Calculated properties

r²SCAN+rVV10 with HSE06 band edges predicts that the hexagonal Re(0001)/GaSe(0001) (P63/mmc) interface (remark: this method failed a lab check: a barrier's change between two metals on one substrate) has an electron barrier of 0.596 eV and a hole barrier of 1.20 eV.

r²SCAN+rVV10 with HSE06 band edges predicts that a TiAl(101)/BiOCl(001) (matlockite structure) stack has an electron barrier of -0.21 eV.